Computed values

crystal & space group & system & method & remark & surface quasiparticle ionisation energy (IE) from G_0W_0 [eV] & G0W0 electron affinity of the most stable surface [eV] \\
\hline
cadmium thiogallate (CdGa$_{2}$S$_{4}$) & - & (100) face & band alignment in G0W0 (on r²SCAN's bands) & about 0.5 eV less on a face of like energy & 8.48 & 4.71 \\
(010) Tl$_{4}$Al$_{2}$SiTe$_{2}$S$_{5}$ surface & P$\bar{1}$ & - & band alignment in G0W0 (on r²SCAN's bands) & - & 5.09 & 3.04 \\